We ran r²SCAN+U on cubic manganic fluoride (MnF3) [No. 221] and found that its mean Bader basin volume (Mn) is 7.4 Å³ and its mean Bader basin volume (F) is 14.9 Å³.